Calculations on nickel chromium molybdenum oxide (Ni$_{2}$CrMoO$_{8}$) (Amm2, #38) (gap: G0W0, wavelength: 193, period: 100, width: 30, height: 150) with r²SCAN with the gap of VASP's G0W0@r²SCAN, with independent particles yield a 193 nm refractive index (RI) of the film of 2.19 and a thin-film extinction coefficient (k) at λ = 193 nm of 1.17.

Calculations on BaCa2MgSi2O8 (P-3) with r²SCAN yield a magnitude of the Ca quadrupole coupling constant of 0.975 MHz, a Ca NQR frequency ν$_{NQR}$ (highest line) of 0.209 MHz, an electric field gradient V$_{zz}$ at Mg of 0.153 ×10²¹ V/m², an asymmetry parameter of the electric field gradient at Mg of 0.00, a magnitude of the Mg quadrupole coupling constant of 0.736 MHz and a Mg NQR frequency ν$_{NQR}$ (highest line) of 0.221 MHz.

With HSE06+BSE, we obtain for LiNbO3-type ZnGeO3 (R3c) a 589 nm reflectivity of 12.04 % and a refractive index at 589 nm of 2.062.

With HSE, we obtain for the Fe-Pd-Pt compound FePd$_{2}$Pt (Fmmm, #69) a D(E) averaged from about 0.4 eV below to about 0.4 eV above E$_{F}$ of 0.500 states/eV per atom, a spin polarization near E$_{F}$ of -45.80 %, an ω$_{max}$(Γ) of the simulation cell of 221.9 cm^-1 and a largest local spin magnetic moment μ$_{spin}$ of 3.772 μB.

With r²SCAN and HSE06, we obtain for Ca4Ru6O19 (I23) a C$_{11}$ of 211 GPa, a C$_{12}$ of 54.6 GPa and a C$_{44}$ of 21.2 GPa.

With a learned potential, on a structure that the potential relaxed and DFT didn't, we obtain for gallium chromium telluride (Ga$_{2}$CrTe$_{6}$) (P$\bar{1}$, #2) a volume after relaxation with a machine-learning interatomic potential instead of DFT of 29.45 Å³/atom, a formation energy from a machine-learning potential on its own relaxed structure without DFT relaxation of -0.275 eV atom⁻¹ and a machine-learned force field energy above the hull of competing phases (MLFF-optimised geometry, not optimised by DFT) of 57 meV atom⁻¹.

Calculations on ThCr2Si2-type Co$_{2}$P$_{2}$Pr with r²SCAN yield a number of 5d electrons per praseodymium atom in filled states of 2.4, a DOS-weighted average of E − E$_{F}$ over occupied Pr 5d states of -3.05 eV, a number of 3d electrons per cobalt atom in filled states of 8.0, a DOS-weighted average of E − E$_{F}$ over occupied Co 3d states of -2.32 eV, a number of 3p electrons per phosphorus atom in filled states of 3.7 and a DOS-weighted average of E − E$_{F}$ over occupied P 3p states of -4.63 eV.

Calculations on hafnium molybdenum tin sulfide (HfMoSn$_{2}$S$_{8}$) (C2/m, #12) (+1.6% biaxial strain parallel to (001), zero out-of-plane strain) with r²SCAN yield a D(E) averaged from about 0.4 eV below to about 0.4 eV above E$_{F}$ of 0.438 states/eV per atom, an elastic strain energy of 3.463 meV atom⁻¹ and a half-trace of the in-plane stress tensor (compression negative) of 1.577 GPa.

Calculations on Sr vacancy in Sr2InTaO6 (P21/c) with HSE yield a (2+/+) defect level below the bottom of the conduction band of 5.14 eV.

Calculations on the Al$_{V}$ defect in palmierite-type strontium orthovanadate (25% Al doping) with TASK (remark: doubtful: the cell's symmetry or starting geometry may have kept it from a lower structure) yield a largest local spin magnetic moment μ$_{spin}$ of 0.457 μB.

With BEEF-vdW, we obtain for Hf$_{3}$S$_{5}$Te$_{3}$Zr (P3m1, #156) an average volume per atom of 28 Å³/atom.

With r²SCAN, we obtain for potassium sodium tantalum oxide (K$_{2}$NaTaO$_{8}$) (I$\bar{4}$2m, #121) a softest optical mode frequency at q = 0 (negative if unstable) of 53.85 cm^-1, an average electronic part of the relative permittivity of 2.652, a directionally averaged long-wavelength refractive index of 1.629 and an extraordinary minus ordinary refractive index of 0.014.

Calculations on the Sc-Hf-Fe-Co compound ScHfFeCo (P4mm, #99) with r²SCAN yield a volume magnetization μ$_{0M}$ of 0.036 T and a P(E$_{F}$) of 30 %.

Calculations on Rb4La3ScSe8 (R-3m) with HSE yield a calculated E$_{g}$ (with SOC) of 2.53 eV.

With r²SCAN+U+rVV10, we obtain for thallium lead manganese bromide (Tl$_{2}$PbMnBr$_{6}$) (R$\bar{3}$, #148) an average Bader charge of Tl of 0.72 e, an average Bader charge of Pb of 1.21 e, an average Bader charge of Mn of 1.36 e and an average Bader charge of Br of -0.67 e.

Calculations on tungsten cobalt boride (W$_{2}$CoB$_{2}$) (Immm, #71) with r²SCAN yield an electron–phonon coupling constant λ of 0.34, a share of the total EPC constant due to the three lowest-frequency phonon branches of 24 %, a critical temperature for superconductivity of 0.11 K, a superconducting Tc from anisotropic theory of 0.24 K, a McMillan superconducting critical temperature of 0.13 K and an Allen–Dynes T$_{c}$ of 0.13 K.

With r²SCAN, we obtain for the (10-13) surface of Ti2Cu3Al (P63/mmc) a surface energy γ of 2.0 J/m^2.

With r²SCAN with HSE06 band edges, we obtain for the O$_{i}$ defect in Ca$_{2}$O$_{8}$Se$_{3}$ (P$\bar{1}$, #2) (remark: further charges may be stable) a number of unpaired electrons (q = 0) of 0.00, a number of unpaired electrons (q = -1) of 1 and a number of unpaired electrons (q = -2) of 0.00.

With r²SCAN, we obtain for the Sr-Ni-Ir-Zn compound SrNiIrZn (R3m, #160) an enthalpy of formation of -0.3 eV atom⁻¹.

Calculations on Mo$_{2}$O$_{23}$P$_{4}$Si$_{4}$ (P$\bar{1}$, #2) with r²SCAN+U (remark: without LO-TO splitting) yield a highest optical phonon frequency at Γ of 1262 cm^-1.

With r²SCAN+U, we obtain for CdO$_{10}$P$_{2}$V$_{2}$ (Fdd2, #43) (remark: the magnetic order is undecided) a net magnetic moment μ of 0.1 Bohr magnetons per atom.

With GGA-PBEsol, we obtain for CaAgMgSi2 (I-4m2) (remark: without LO-TO splitting) a highest optical phonon frequency at Γ of 457 cm^-1.

With PBE0-1/3, we obtain for CaCu$_{2}$GeTe$_{4}$ (C2, #5) (remark: doubtful) a calculated band gap E$_{g}$ of 1.6 eV.

With r²SCAN+rVV10, we obtain for Fm$\bar{3}$m Pt(111) grown on P$\bar{3}$m1 SrMg$_{2}$As$_{2}$(0001) (remark: this method failed a lab check: work of separation) a work of separation per unit area of 2.22 J/m^2.

With HSE, we obtain for the (110) surface of Ca2Ge3O8 (C2/m) (ending in O over O and CaGe, from the bulk band edges) a surface ionisation energy of 8.1 eV.

With r²SCAN+rVV10, we obtain for BrINp2O2 (No. 99) a Np-site μ$_{spin}$ magnitude (incl. SOC) of 3.21 μB and a total spin magnetic moment with spin-orbit coupling of 7.76 μB per formula unit.

Calculations on C$_{5}$H$_{12}$Br$_{3}$Cu$_{2}$N (P$\bar{1}$, #2) with r²SCAN+rVV10 yield an effective electron mass at 15° to the [110] direction of 0.48 mₑ, a m$_{e}$* at 20° from the (100) plane normal of 0.65 mₑ and a m$_{e}$* at 4° from the ab-plane normal of 1.8 mₑ.

Calculations on the Al$_{Be}$ defect in cadmium beryllium selenide (Cd$_{4}$BeSe$_{5}$) (I$\bar{4}$, #82) (in the growth limit that most favours this defect) with r²SCAN+rVV10 with HSE06 band edges yield a formation energy for E$_{F}$ in the middle of the band gap of -0.64 eV.

Calculations on the Nb-W-Ir-Pt compound NbWIrPt (Pmmm, #47) with r²SCAN yield a ρλ figure of merit along the worst transport axis of 9.85 ×10⁻¹⁶ Ω m².

With SOGGA, we obtain for Ba3SrO4 (Cmmm) a softest optical mode frequency at q = 0 (negative if unstable) of 48.39 cm^-1, an average electronic part of the relative permittivity of 4.266 and a directionally averaged long-wavelength refractive index of 2.066.

With HSE06 with spin–orbit coupling, we obtain for the In$_{0.5625}$Ga$_{0.4375}$P–GaAs$_{0.5625}$P$_{0.4375}$ heterointerface on GaAs(001) a CBO (GaAs$_{0.5625}$P$_{0.4375}$ relative to In$_{0.5625}$Ga$_{0.4375}$P) of 0.139 eV, a VBO (In$_{0.5625}$Ga$_{0.4375}$P relative to GaAs$_{0.5625}$P$_{0.4375}$) of -0.303 eV, a calculated bandgap of In$_{0.5625}$Ga$_{0.4375}$P of 1.84 eV and a calculated bandgap of GaAs$_{0.5625}$P$_{0.4375}$ of 1.67 eV.

Calculations on the Mg$_{Cu}$ defect in AgCuSe$_{4}$SnZn (I$\bar{4}$, #82) (in the growth limit that most favours this defect) with r²SCAN+rVV10 with HSE06 band edges yield a formation energy for E$_{F}$ in the middle of the band gap of 0.26 eV.